At the r2SCAN meta-GGA level, CuAu-ordered GaAlN2 in P-4m2 shows an electron mass (in the ab plane) of 0.25 m_e and an electron mass (along c) of 0.33 m_e.
According to r2SCAN+U+rVV10, RbLiMnI4 in I-4, No. 82 has an electron mass (in the ab plane) of 2.1 m_e and an electron mass (along c) of 3.8 m_e.
According to r2SCAN+U, ZnMoF5 in C2/c, No. 15 has an electron mass (normal to the bc plane) of 0.54 m_e, an electron mass (along b) of 0.65 m_e and an electron mass (along c) of 0.74 m_e.
According to r2SCAN+rVV10, Li2PdBr6 in P-31m, No. 162 has an electron mass (in the ab plane) of 4.0 m_e and an electron mass (along c) of 1.8 m_e.
According to r2SCAN+rVV10, NH4CdCl3 in Pnma, No. 62 has an electron mass (along b) of 0.37 m_e, an electron mass (along c) of 0.45 m_e and an electron mass (along a) of 0.46 m_e.
According to r2SCAN+rVV10, YIn2GaS6 in C2/c, No. 15 has an electron mass (along b) of 0.60 m_e, an electron mass (at 4° from [10−1]) of 0.76 m_e and an electron mass (at 28° from the normal to the ab plane) of 1.3 m_e.
At the r2SCAN+U level, CuCoF7 in Imma shows an electron mass (along b) of 2.0 m_e, an electron mass (along a) of 2.8 m_e and an electron mass (along c) of 3.1 m_e.
According to r2SCAN+rVV10, Ba5RhBr5 in C2/m, No. 12 has an electron mass (at 2° from [101]) of 1.8 m_e, an electron mass (at 21° from c) of 4.8 m_e and an electron mass (along b) of 5.1 m_e.